Computed values

With r²SCAN+rVV10 with HSE06 band edges, we obtain for K on Ba's site in BaZnSnS4 in Fdd2 (site 8a at 0 0 0.5) (remark: further charges may be stable) a zero phonon line (electron capture at charge 0) of 2.82 eV, a relaxation energy (electron capture at charge 0) of 0.61 eV, a mean phonon energy (electron capture at charge 0) of 26 meV, a lower bound on the Huang Rhys factor (electron capture at charge 0) of 23.3, a classical barrier to nonradiative capture (electron capture at charge 0) of 2.02 eV and an emission peak if radiative (electron capture at charge 0) of 2.21 eV. With r²SCAN, we obtain for ZrO2 covered by Ir3La (remark: a learned potential made the glass; this method failed a lab check: effective work function on HfO₂) an effective work function of 3.840 eV.